First-principles data

- ZnP2 (zinc diphosphide) (space group #33): r2SCAN electron–LO-phonon coupling constant α_e 0.155, conduction-band polaron binding energy 5.0 meV, polaronic electron mass 0.51 m0, Frohlich coupling strength for holes 0.161, polaronic binding energy of a hole 5.2 meV, polaron-renormalised hole mass 0.51 m0
- Ca6N2Te3 (space group #167): r2SCAN+rVV10 and r2SCAN electron–LO-phonon coupling constant α_e 1.82, conduction-band polaron binding energy 73 meV, polaronic electron mass 1.4 m0, Frohlich coupling strength for holes 1.35, polaronic binding energy of a hole 53 meV, polaron-renormalised hole mass 0.67 m0
- RbNdTe2 (space group R-3m): r2SCAN+rVV10 and r2SCAN electron–LO-phonon coupling constant α_e 1.72, conduction-band polaron binding energy 33 meV, polaronic electron mass 0.69 m0, Frohlich coupling strength for holes 1.69, polaronic binding energy of a hole 32 meV, polaron-renormalised hole mass 0.68 m0
- BiF5 (space group C2/c): r2SCAN+rVV10 and r2SCAN electron–LO-phonon coupling constant α_e 4.54, conduction-band polaron binding energy 163 meV, polaronic electron mass 2.9 m0, mean LO phonon frequency ω_LO 34 meV
- In2Te2S (space group Imm2): r2SCAN+rVV10 and r2SCAN electron–LO-phonon coupling constant α_e 0.492, conduction-band polaron binding energy 9.6 meV, polaronic electron mass 0.16 m0, Frohlich coupling strength for holes 0.949, mean LO phonon frequency ω_LO 19 meV
- Ag3N5O6 (space group #36): r2SCAN electron–LO-phonon coupling constant α_e 6.19, mean LO phonon frequency ω_LO 22 meV
- Sr2ZnN2 (space group I4/mmm): r2SCAN electron–LO-phonon coupling constant α_e 1.33, conduction-band polaron binding energy 61 meV, polaronic electron mass 0.48 m0, Frohlich coupling strength for holes 2.16, polaronic binding energy of a hole 104 meV, polaron-renormalised hole mass 2.1 m0
- pyrite-type CdSe2 (space group Pa-3): r2SCAN+rVV10 and r2SCAN electron–LO-phonon coupling constant α_e 0.885, conduction-band polaron binding energy 16 meV, polaronic electron mass 0.53 m0, Frohlich coupling strength for holes 1.01, polaronic binding energy of a hole 19 meV, polaron-renormalised hole mass 0.60 m0
- AlGaZnS4 (space group #82): r2SCAN electron–LO-phonon coupling constant α_e 0.681, conduction-band polaron binding energy 30 meV, polaronic electron mass 0.32 m0, Frohlich coupling strength for holes 1.46, polaronic binding energy of a hole 65 meV, mean LO phonon frequency ω_LO 43 meV
- vacancy-ordered double perovskite rubidium hexachlorotellurate (space group #225): r2SCAN+rVV10 and r2SCAN electron–LO-phonon coupling constant α_e 3.38, conduction-band polaron binding energy 74 meV, polaronic electron mass 1.2 m0, mean LO phonon frequency ω_LO 21 meV
- YPb2SbO6 (space group #15): r2SCAN electron–LO-phonon coupling constant α_e 2.04, conduction-band polaron binding energy 102 meV, polaronic electron mass 0.67 m0, mean LO phonon frequency ω_LO 49 meV
- BaGa12O19 (barium hexagallate) (space group #186): r2SCAN electron–LO-phonon coupling constant α_e 1.33, conduction-band polaron binding energy 95 meV, polaronic electron mass 0.35 m0, mean LO phonon frequency ω_LO 70 meV
- orthorhombic cesium lead trichloride (space group #62): r2SCAN+rVV10 and r2SCAN electron–LO-phonon coupling constant α_e 3.31, conduction-band polaron binding energy 91 meV, polaronic electron mass 0.93 m0, Frohlich coupling strength for holes 2.73, polaronic binding energy of a hole 74 meV, polaron-renormalised hole mass 0.51 m0
- SrLi4N2 (space group #141): r2SCAN electron–LO-phonon coupling constant α_e 0.805, conduction-band polaron binding energy 46 meV, polaronic electron mass 0.35 m0, mean LO phonon frequency ω_LO 57 meV
- In2Sr3F12 (space group #127): r2SCAN electron–LO-phonon coupling constant α_e 4.86, conduction-band polaron binding energy 213 meV, polaronic electron mass 2.1 m0, mean LO phonon frequency ω_LO 41 meV
- Bi6TiO16P2 (space group #5): r2SCAN electron–LO-phonon coupling constant α_e 6.77, mean LO phonon frequency ω_LO 52 meV